Crystal  Symmetry  Case  Method  Result
La2Co3I  P-3m1, trigonal  double counting: fixed, kelvin: 600  PBEsol+DMFT at 600 K with a fixed double counting  magnetic-ion PDOS normalized to the total DOS at the poorer DMFT gap edge (0 when the gap is absent or determined by a wide band) 0.0 %
Y2Mn3O6  C2/m, monoclinic  double counting: following, kelvin: 600  PBEsol+DMFT at 600 K  magnetic-ion PDOS normalized to the total DOS at the poorer DMFT gap edge (0 when the gap is absent or determined by a wide band) 28 %; mean long-time local moment on manganese in dynamical mean-field theory 4.8 Bohr magnetons
CuFeO(PO4)  C2/c, monoclinic  double counting: following, kelvin: 600  PBEsol+DMFT at 600 K  magnetic-ion PDOS normalized to the total DOS at the poorer DMFT gap edge (0 when the gap is absent or determined by a wide band) 6 %
Mn(HCO3)2  P21/c  double counting: following, kelvin: 600  PBEsol+DMFT at 600 K  magnetic-ion PDOS normalized to the total DOS at the poorer DMFT gap edge (0 when the gap is absent or determined by a wide band) 2 %; mean long-time local moment on manganese in dynamical mean-field theory 4.9 Bohr magnetons